Calculated properties

r²SCAN run on Bi8TiF6 (space group P4/nmm, #129) finished: total magnetic moment = 0.00 μB per formula unit
r²SCAN run on Cs2UTe3O12 (space group R-3m) finished: total magnetization per formula unit = 1.15 Bohr magnetons
r²SCAN run on arsenic pentaselenide (As2Se5) (space group Fdd2, #43) finished: total spin moment per formula unit = 0.00 μB
GGA-PBEsol run on iron mononitride (FeN) (space group I4/mmm, #139) finished: magnetic moment = 0.00 μB per formula unit
vdW-DF-C09 run on Ge2RuNbO6 (space group R3) finished: total magnetic moment = 0.00 μB per formula unit
HSE06+D3 run on orthorhombic europium manganite finished: net magnetic moment = 2.0 μB/formula unit
r²SCAN+U+rVV10 run on cesium chromium trichloride (CsCrCl3) (space group I4/mcm, #140) finished: total magnetic moment per formula unit = 4.0 μB
r²SCAN run on La2OsAl3 (space group R-3m) finished: magnetic moment = 0.00 μB/formula unit
r²SCAN run on SnTeS4 (space group P2/c) finished: total magnetization per formula unit = 0.00 Bohr magnetons
r²SCAN+rVV10 run on sodium hexabromorhenate (Na2ReBr6) (space group R-3, #148) finished: M_tot = 0.00 μB per formula unit
r²SCAN run on LiRu4ZnP4 (space group P4/mmm, #123) finished: total magnetic moment per formula unit = 0.00 μB
GGA-PBE run on CuV2S4 (space group Fd-3m, #227) (remark: in its own antiferromagnetic order) finished: net moment = 0.00 μB/formula unit
r²SCAN+U run on α-manganese tetrafluoride finished: M_tot = 0.00 μB per formula unit
r²SCAN run on Ca2Zr3O8 (space group C2/m, #12) finished: net magnetic moment = 0.00 μB per formula unit
r²SCAN+U run on LTO Nd2NiO4 (remark: 4f moments left out) finished: total magnetization per formula unit = 0.00 Bohr magnetons
rev-vdW-DF2 run on γ-NH4I finished: magnetic moment = 0.00 μB per formula unit
GGA-PBEsol run on MnFe3Ag2Al6 (space group I4mm, #107) (remark: another spin order may be lower) finished: net moment = 3.06 μB/formula unit
r²SCAN run on LiMnNbO4 (space group P4322) finished: total spin moment = 0.00 μB per formula unit
GGA-PBEsol run on MoInO4 (space group P2_1/c, #14) finished: net moment per formula unit = 1.00 μB
DFT-LDA run on trimanganese silicide (Mn3Si) (space group Pm-3n, #223) (remark: other calculations of this phase find no net moment) finished: net moment per formula unit = 1.31 μB
optPBE-vdW run on LaCrCl6 (space group Fm-3m, #225) (remark: another spin order may be lower) finished: total magnetic moment per formula unit = 3.00 μB
r²SCAN+rVV10 run on WReON3H2 (space group Pm, #6) finished: total magnetic moment = 0.00 μB/formula unit
r²SCAN run on RuOsB2 (space group P-3m1, #164) finished: net magnetic moment = 0.00 μB/formula unit
r²SCAN run on dizirconium silicide (Zr2Si) (space group Pnma, #62) finished: net moment per formula unit = 0.00 μB